First-principles data

Q: What does r2SCAN+rVV10 give for GdFe(CN)6·4H2O in Cmcm?
A: The electrons per atom (filled shells, Gd 5d) is 1.3, the band centre from the valence band top (filled shells, Gd 5d) is -4.08 eV, the electrons per atom (filled shells, Gd 4f) is 7.0, the band centre from the valence band top (filled shells, Gd 4f) is -2.90 eV, the electrons per atom (filled shells, Fe 3d) is 6.6 and the band centre from the valence band top (filled shells, Fe 3d) is -2.32 eV.

Task: estimate the r2SCAN result for Ti2BN in Cmcm.
Answer: resistivity at 300 K 28.0 μΩ cm

Task: estimate the HSE06 result for cubic ZnSe(110) grown on cubic AlAs(110) (remark: this method missed its lab check).
Answer: conduction offset (film less substrate) -0.25 eV

Task: estimate the r2SCAN+rVV10 result for In2Te2S in I41md.
Answer: electron mass (in the ab plane) 0.29 m_e and electron mass (along c) 0.35 m_e

Task: estimate the r2SCAN+SOC result for conduction electrons in Hg3TeSe2 in Cc (remark: The undoped crystal's own electrons and holes change the coefficient by 10 μV/K or more up to 10¹⁸ per cm³ at 300 K, up to 10¹⁹ at 600 K and up to 10¹⁹ at 900 K, and the second set's often at heavier doping and lower temperature too. Those values hang on the gap, and on giving electrons and holes the same relaxation time. r2SCAN can close a real gap. HSE06 gives these bands a gap of 0.01 eV).
Answer: highest power factor over relaxation time (300 K) 1.2 ×10¹⁰ W/(m K² s), highest power factor over relaxation time (600 K) 3.2 ×10¹⁰ W/(m K² s) and highest power factor over relaxation time (900 K) 6.0 ×10¹⁰ W/(m K² s)

Task: estimate the HSE06 result for Mn incorporated on the Ga site (MnGa) in amorphous indium-gallium-zinc-oxygen (14.3 at.% In, 14.3 at.% Ga, 14.3 at.% Zn and 57.1 at.% O) (⟨…⟩ over sites) (remark: this method failed its lab check; a learned potential made the glass; often metastable).
Answer: transition level above valence band (0/-1) 2.87 eV and transition level below conduction band (0/-1) -0.18 eV

Task: estimate the PBEsol result for YAlSi2O7 in C2.
Answer: volume 10.9 Å³/atom

Task: estimate the r2SCAN+rVV10 result for KCu2OsBr8 in P-1.
Answer: sizes of spin moments (with spin-orbit coupling, Cu) 0.27 μB and sizes of spin moments (with spin-orbit coupling, Os) 1.14 μB